Calculated properties

| Crystal | Space group | Functional | Result |
|---|---|---|---|
| fcc La | Fm-3m | r²SCAN | volume of the conventional unit cell 148.2 Å³; number of atoms in the cell 4; volume per atom 37.04 Å³ |
| AsHo5S4 | Immm, #71 | r²SCAN | volume of the conventional unit cell (20 atoms) 423.8 Å³; volume per atom 21.19 Å³ |
| Ba3Sb4Zn2 | C2/m, #12 | HSE12 | unit-cell volume 603.8 Å³; number of formula units Z 2; volume per atom 33.54 Å³ |
| AsBiK2S6Sn | P3, #143 | MACE-MPA-0 (machine-learned potential) | cell volume V 305.2 Å³; number of atoms in the cell 11 |
| rock-salt ZrN | Fm-3m | SevenNet-0 (machine-learned potential) | unit-cell volume 98.34 Å³; number of atoms in the cell 8 |
| Al3IrNiPt | P4mm, #99 | PBEsol | cell volume V 78.90 Å³; number of atoms in the cell 6 |
| B2 RuSc | Pm-3m, #221 | OFR2 | cell volume V 32.24 Å³; number of atoms in the cell 2 |
| β-C2CuRb | - | SG4 | cell volume (Z = 1) 99.09 Å³ |
| AgAu4Nb | P4/mmm, #123 | r²SCAN | volume of the unit cell 104.8 Å³; number of atoms in the cell 6 |
| Ta | Im-3m | SCAN | unit cell volume 35.03 Å³; number of atoms in the cell 2; volume per atom 17.52 Å³ |
| CrMgS8V3 | R3m, #160 | r²SCAN | cell volume V (hexagonal axes, 39 atoms) 729.3 Å³ |
| Ir2Nb3V3 | R32, #155 | r²SCAN | conventional cell volume (hexagonal axes) 367.4 Å³; number of atoms in the cell 24 |
| NbO4Y | C2/m, #12 | r2SCAN+rVV10 | volume of the unit cell 364.6 Å³; number of atoms in the cell 24 |
| Zr2Fe3Al | P63/mmc | PBEsol | unit cell volume 172.2 Å³; number of atoms in the cell 12 |
| C3PbScTaZr2 | P6_3mc, #186 | r²SCAN | volume of the conventional unit cell (16 atoms) 241.6 Å³ |
| CaF2-type Al2Pt | - | SevenNet-0 (machine-learned potential) | cell volume (12 atoms) 210.4 Å³ |
| InO4Sc2Tl | Cm, #8 | PBEsol | volume of the unit cell 272.5 Å³; number of formula units Z 2 |
| MnFe2Al3 | Cmmm | MACE-MPA-0 (machine-learned potential) | unit cell volume 180.6 Å³; number of formula units Z 2 |
| Nb2Si6Ti | C222, #21 | PET-OMat-S (machine-learned potential) | unit cell volume (Z = 2) 262.9 Å³; volume per atom 14.60 Å³ |
| FeNdSi3 | I4mm, #107 | r2SCAN+rVV10 | unit cell volume (Z = 2) 163.1 Å³; volume per atom 16.31 Å³ |
| KLiNa2O2 | I4mm, #107 | PBEsol+D4 | conventional cell volume 192.7 Å³; number of atoms in the cell 12 |
| AgO3P | R3m, #160 | r²SCAN | unit cell volume (hexagonal axes) 205.9 Å³; number of formula units Z 3 |
| LaIr6GeAs3 | P-6m2 | r²SCAN | volume of the unit cell (11 atoms) 177.5 Å³ |
| Ba2HgNRu | P4/mmm, #123 | r²SCAN | unit cell volume 129.1 Å³; number of formula units Z 1; volume per atom 25.81 Å³ |
| CdHg3Te4 | P-43m | Stillinger-Weber (force field) | conventional cell volume (8 atoms) 270.1 Å³ |
| GeSi3 | P-4m2, #115 | MACE-MPA-0 (machine-learned potential) | unit cell volume 84.28 Å³; number of atoms in the cell 4 |
| LuNiP | F-43m | PBEsol | unit cell volume 194.3 Å³; number of formula units Z 4 |
| C3Ca3Se | P-6m2, #187 | HSE06 | unit cell volume (7 atoms) 133.2 Å³ |
| chalcopyrite AgAlSe2 | I-42d, #122 | r²SCAN | unit cell volume 393.1 Å³; number of formula units Z 4; volume per atom 24.57 Å³ |
| Ag2BaSn2 | I4/mmm, #139 | PBEsol | cell volume 260.1 Å³; number of formula units Z 2 |
| BaMgS2 | R-3m, #166 | revPBE | cell volume V (hexagonal axes, 12 atoms) 306.1 Å³ |
| Al4C2Si | R-3m, #166 | PET-OMAD-S (machine-learned potential) | volume of the unit cell (hexagonal axes, 21 atoms) 295.0 Å³ |